Computed values

CaAcMo2O8 (calcium actinium molybdenum oxide) (I-4, no. 82)
functional: r²SCAN+U
paramagnetic Curie temperature θp: 1.2 K

C7H7CuNO6 (C2/c, no. 15)
functional: r²SCAN+rVV10
paramagnetic Curie temperature θp: -4.1 K

vanadium(III) phosphate (Pnma, no. 62)
functional: r²SCAN+U
paramagnetic Curie temperature θp: -50 K

TiMnPtGa intermetallic (F-43m, no. 216)
functional: DFT-r2SCAN
paramagnetic Curie temperature θp: -232 K

V3Ge (vanadium germanide) (P4/mmm, no. 123)
functional: DFT-r2SCAN
paramagnetic Curie temperature θp: 326 K

Nb3Co5 (Cmmm)
functional: DFT-r2SCAN
paramagnetic Curie temperature θp: 235 K

CsKMnBr4 (P21/m)
functional: r²SCAN+U+rVV10
paramagnetic Curie temperature θp: -4.8 K

alpha-VTeO4
functional: r²SCAN+U+rVV10
paramagnetic Curie temperature θp: 17 K

SrFe2F6 (strontium iron fluoride) (C2/m, no. 12)
functional: r²SCAN+U
paramagnetic Curie temperature θp: -14 K

CsW(PO4)2 (C2/m, no. 12)
functional: r²SCAN+U
paramagnetic Curie temperature θp: 1.1 K

TiCoIrZn (F-43m)
functional: DFT-r2SCAN
paramagnetic Curie temperature θp: -151 K

Fe4B6O12S (Cm, no. 8)
functional: r²SCAN+U
paramagnetic Curie temperature θp: -102 K

MnInCl6 (manganese indium chloride) (C2, no. 5)
functional: r²SCAN+U+rVV10
paramagnetic Curie temperature θp: 5.3 K

ZnCo3O7 (zinc cobalt oxide) (R-3, no. 148)
functional: r²SCAN+U
paramagnetic Curie temperature θp: -65 K

RbOs2O6 (Fd-3m)
functional: DFT-r2SCAN
remark: The state that began with all its spins parallel has lost its moments, and lies 56 meV per spin above this order in r2SCAN, which is far less than parallel spins do in the model. So its spins don't follow the model, and none of these values can be relied on
paramagnetic Curie temperature θp: -861 K

Ti4InAl intermetallic (C2/m, no. 12)
functional: DFT-r2SCAN
remark: The state that began with all its spins parallel has lost its moments, and lies 7.4 meV per spin above this order in r2SCAN, which is far less than parallel spins do in the model. So its spins don't follow the model, and none of these values can be relied on
paramagnetic Curie temperature θp: -445 K